| crystal | space group | system | functional | remark | result |
|---|---|---|---|---|---|
| rutile-type IrO$_2$ | - | Se substitutional on Ir ($\mathrm{Se_{Ir}}$), 6.25% Se substitution | PBEsol | - | density of states within about 0.4 eV of the Fermi level 0.463 states/eV per atom |
| TiPtNiZn | I$\bar{4}$m2 | neutral Ti on the Zn site ($\mathrm{Ti_{Zn}}$), 32-atom supercell | r2SCAN+SOC | doubtful: the average over energy may be far from the value at the Fermi level itself, and can even change the other way | density of states within about 0.4 eV of the Fermi level 0.585 states/eV per atom |
| Ba2Al3 | P-1 | - | HSE06 | - | density of states within about 0.4 eV of the Fermi level 0.475 states/eV per atom |
| Sc3S4 | I-43d | - | r2SCAN | - | density of states within about 0.4 eV of the Fermi level 0.621 states/eV per atom |
| Ta$_5$Nb$_3$C$_8$ | R$\bar{3}$m | - | HISS | - | density of states within about 0.4 eV of the Fermi level 0.253 states/eV per atom |
| CePt4In | F-43m | - | r2SCAN+rVV10 | - | density of states within about 0.4 eV of the Fermi level 1.175 states/eV per atom |
| FeCoPt | Pnma | - | MS1 | - | density of states within about 0.4 eV of the Fermi level 0.672 states/eV per atom; spin polarisation near the Fermi level -47.93 %; largest spin moment on one atom 2.940 μB |
| CaPd$_4$O$_8$ | R$\bar{3}$m | constrained to the CaNi$_4$O$_8$ lattice | PBEsol | - | density of states within about 0.4 eV of the Fermi level 0.826 states/eV per atom |